Calculated properties

formula & space group & functional & remark & result \\
\hline
hexagonal OsBe & P$\bar{6}$m2 & r²SCAN & - & unit cell volume 23.10 Å³; number of atoms in the cell 2 \\
TaCoGe & P-43m & PBEsol & - & unit cell volume (12 atoms) 189.5 Å³ \\
cubic Rh$_{2}$Pd$_{2}$ZnIn$_{3}$ & Pn$\bar{3}$m & r2SCAN+rVV10 & - & cell volume (Z = 2) 255.2 Å³; volume per atom 15.95 Å³ \\
monoclinic Ga$_{4}$As$_{2}$BrCl & Pm & MACE-MPA-0 (machine-learned potential) & doubtful: it relaxed to a cell whose proportions differ from the given one's by over 8% & conventional cell volume 239.2 Å³; number of formula units Z 1; volume per atom 29.90 Å³ \\
tetragonal AgCuAl$_{2}$Se$_{4}$ & I$\bar{4}$2m & PET-OMAD-S (machine-learned potential) & - & unit-cell volume 362.0 Å³; number of formula units Z 2 \\
Cs6TaNbPo8 & P-43m & r²SCAN & - & conventional cell volume 827.2 Å³; number of formula units Z 1 \\
chalcopyrite MgSiN$_{2}$ & I$\bar{4}$2d & HISS & - & conventional cell volume (16 atoms) 166.3 Å³ \\
trigonal ordered Ge$_{0.125}$Si$_{0.875}$C & P3m1 & LDA & - & unit cell volume (16 atoms) 166.3 Å³; volume per atom 10.39 Å³ \\
Pt3Cd & Pm-3m & PBEsol & - & unit cell volume (4 atoms) 63.09 Å³ \\
trigonal TaNbN$_{2}$ & P3m1 & PBE & - & cell volume V 52.75 Å³; number of formula units Z 1; volume per atom 13.19 Å³ \\
monoclinic InGa$_{2}$AlP$_{4}$ & Pm & rSCAN & - & unit cell volume 173.7 Å³; number of formula units Z 1; volume per atom 21.71 Å³ \\
K4ThS4 & C2/m & SevenNet-l3i5+D3(BJ) (machine-learned potential) & - & conventional cell volume (18 atoms) 573.7 Å³ \\
cubic Li$_{2}$PdIn & F$\bar{4}$3m & r²SCAN & - & unit-cell volume (16 atoms) 258.2 Å³; volume per atom 16.14 Å³ \\
monoclinic Ni$_{3}$Al$_{4}$ & C2/m & SevenNet-l3i5 (machine-learned potential) & - & volume of the unit cell 197.0 Å³; number of atoms in the cell 14 \\
tetragonal RuPt & P4/mmm & r²SCAN & - & volume of the unit cell 28.79 Å³; number of atoms in the cell 2; volume per atom 14.40 Å³ \\
orthorhombic K$_{2}$Li$_{2}$SnTe$_{4}$ & Fmm2 & r2SCAN+rVV10 & - & unit-cell volume 1123 Å³; number of atoms in the cell 36 \\
Sr4Ir3PtSi4 & I-42m & PET-MAD-S 1.6 (machine-learned potential) & - & cell volume V 614.0 Å³; number of atoms in the cell 24 \\
Nb2TaN3 & P-6m2 & PET-OMat-S (machine-learned potential) & - & unit cell volume (Z = 2) 132.6 Å³; volume per atom 11.05 Å³ \\
tetragonal ordered SnS$_{0.5}$Se$_{0.5}$ & P4/mmm & revPBE & - & unit-cell volume (4 atoms) 108.3 Å³ \\
monoclinic Ir$_{2}$Co$_{8}$CuNi & C2 & PBEsol & - & unit cell volume 269.0 Å³; number of formula units Z 2 \\
monoclinic K$_{2}$Mo$_{2}$O$_{7}$ & P2$_{1}$/c & r2SCAN+rVV10 & - & volume of the unit cell 313.3 Å³; number of formula units Z 2; volume per atom 14.24 Å³ \\
monoclinic HgZn$_{3}$TeSe$_{3}$ & Pm & PET-MAD-S 1.6 (machine-learned potential) & - & unit cell volume 205.6 Å³; number of atoms in the cell 8 \\
tetragonal Zr$_{2}$Pt$_{2}$Zn & P4/mbm & r²SCAN & - & volume of the conventional unit cell (Z = 2) 186.8 Å³ \\
Hg2SeTe & R3m & PBE & doubtful & volume of the conventional unit cell (hexagonal axes) 406.0 Å³; number of formula units Z 3 \\